Calculations on Rb3(O2)2F (space group Immm, No. 71) with DFT (r2SCAN) (remark: the magnetic order is undecided) yield a total magnetic moment of 2.0 μB per formula unit.
Calculations on intermetallic CePt3Al2 (space group P6/mmm, No. 191) with DFT-PBE yield a total magnetic moment of 0.00 μB per formula unit.
Calculations on strontium hafnium iron oxide (Sr2HfFeO6) (space group Fm-3m, No. 225) with DFT-PBE (remark: other calculations of this phase find no net moment) yield a total magnetic moment of 2.0 μB per formula unit.
Calculations on nickel aluminum silicide (Ni5Al3Si7) (space group C2, No. 5) with BEEF-vdW yield a total magnetic moment of 0.00 μB per formula unit.
With DFT (r2SCAN), we obtain for intermetallic Sc2Mg (space group Cmcm, No. 63) (remark: the magnetic order is undecided) a total magnetic moment of 1.04 μB per formula unit.
With DFT (r2SCAN), we obtain for intermetallic Ti6Nb5Au (space group Immm, No. 71) a total magnetic moment of 0.00 μB per formula unit.
With HISS, we obtain for samarium rhodium germanide (SmRh2Ge2) (space group I4/mmm, No. 139) (remark: other calculations of this phase find no net moment) a total magnetic moment of 6.07 μB per formula unit.
Calculations on intermetallic CoRh2Ir (space group Pmmm, No. 47) with DFT (r2SCAN) yield a total magnetic moment of 0.00 μB per formula unit.
With DFT-PBE, we obtain for SrCaHfRuO6 (space group I-4, No. 82) (remark: another spin order may be lower) a total magnetic moment of 2.00 μB per formula unit.
With r2SCAN+rVV10, we obtain for thallium chromium protactinium selenide (Tl3Cr2PaSe6) (space group C2/m, No. 12) a total magnetic moment of 8.00 μB per formula unit.
Calculations on intermetallic NpNi (space group Fd-3m, No. 227) with DFT (r2SCAN) yield a total magnetic moment of 0.00 μB per formula unit.
With hybrid DFT (HSE06), we obtain for BiHfO3F (space group P4/nmm, No. 129) a total magnetic moment of 0.00 μB per formula unit.
With PBE+U, we obtain for europium hafnium manganese germanide (EuHf3Mn4Ge4) (space group Pm, No. 6) a total magnetic moment of 0.00 μB per formula unit.
With DFT (r2SCAN), we obtain for intermetallic Fe2Pt (space group I4_1/amd, No. 141) a total magnetic moment of 6.37 μB per formula unit.
Calculations on K3Sb2(NO3)2F7 (space group C2/m) with DFT (r2SCAN) yield a total magnetic moment of 0.00 μB per formula unit.
Calculations on GdSnI8O23F (space group P1, No. 1) with DFT (r2SCAN) (remark: the magnetic order is undecided) yield a total magnetic moment of 7.00 μB per formula unit.